Formula; Space group; System; Functional; Remark; Result
Al₂GeTe; I4̄2d, No. 122; +0.75% shear strain between [100] and [001]; PET-MAD-S 1.6 (machine-learned potential); -; "energy relative to the unstrained cell 0.178 meV/atom; shear stress 0.302 GPa"
HgCuAgSiSe₄; I4̄, No. 82; fluorine replacing selenium (F_Se); r2SCAN with HSE06 band edges; further charges may be stable; "transition level above valence band (+1/-1) 0.80 eV; transition level below conduction band (+1/-1) 0.05 eV"
LiSr₂CN₂Br₃; Fd3̄m, No. 227; oxygen replacing nitrogen (O_N), in the growth that favours it most; r2SCAN with HSE06 band edges; further charges may be stable; "formation energy with Fermi level at valence band top (charge +1) -1.16 eV; formation energy with Fermi level at valence band top (charge 0) 2.65 eV; formation energy with Fermi level at valence band top (charge -1) 6.31 eV"
CrWV; Cmcm, No. 63; -; r2SCAN meta-GGA; metallic, and in good metals electrons carry most of the heat; "bulk over shear modulus 2.41; longitudinal sound speed 5.90 km/s; transverse sound speed 3.05 km/s; mean sound speed 3.41 km/s; Debye temperature 426 K; minimum lattice thermal conductivity 1.2 W/(m K)"
FeLiCsCl₄; P1̄, No. 2; -; r2SCAN+U+rVV10; -; "energy above hull 50 meV/atom; density 3.20 g/cm³"
MoBaLiN₃; Cmcm, No. 63; -; r2SCAN with spin–orbit coupling; -; "valence spin splitting 0.00 meV; valence spin splitting coefficient α 0.00 eV Å; conduction spin splitting 0.00 meV; conduction spin splitting coefficient α 0.00 eV Å"
Ag5InCl12; P-1; -; r2SCAN+rVV10; -; "energy above hull 21 meV/atom; cohesive energy 2.67 eV/atom; density 4.14 g/cm³"
AlSi4As; P3m1; -; HSE06 with spin-orbit coupling where it matters, over all directions; -; electron effective mass 0.33 m_e
VYCsBr₆; P312, No. 149; -; r2SCAN+U+rVV10 shifted to the HSE06 gap; -; "refractive index at long wavelengths 1.73; electronic permittivity 3.01; refractive index at 589 nm 1.77; birefringence at long wavelengths 0.013; birefringence at 589 nm 0.017; Abbe number 31"
WTaO₄; Cmmm, No. 65; -; r2SCAN+U; -; "field gradient Vzz (Ta) -30.7 ×10²¹ V/m²; field gradient's asymmetry (Ta) 0.85; quadrupole coupling size (Ta) 2353 MHz; highest NQR line (Ta) 465 MHz; field gradient Vzz (W) 10.5 ×10²¹ V/m²; field gradient's asymmetry (W) 0.01"
Eu3AlVS7; P63; -; r2SCAN meta-GGA; -; "electrons per atom (filled shells, Eu 5d) 1.6; electrons per atom (filled shells, Eu 4f) 6.6; band centre from the Fermi level (filled shells, Eu 4f) -0.68 eV; electrons per atom (filled shells, Al 3p) 1.6; electrons per atom (filled shells, V 3d) 3.6; band centre from the Fermi level (filled shells, V 3d) -2.26 eV"
LaAsO₄; I4₁/a, No. 88; hydrogen interstitial defect (Hᵢ); r2SCAN with HSE06 band edges; -; emission width at 300 K (hole capture at charge -1) 0.76 eV